Computed values

r²SCAN gives Ba6NiZn3 (C2/m) a ρ of 4.37 g/cm3, an energy above the lowest-energy combination of other phases of 67 meV per atom, a cohesive energy per atom of 2.20 eV atom⁻¹ and a DOS at the Fermi level of 0.79 per eV per atom.
r²SCAN gives hexagonal TaGe (P6<sub>3</sub>/mmc, #194) a mean atomic volume of 21.8 Å^3/atom.